DFT results

r2SCAN+rVV10 gives tetragonal In₂SnTe₄ (space group I-4) a nearest neighbours (In–Te) of 2.80 Å and a nearest neighbours (Sn–Te) of 3.14 Å.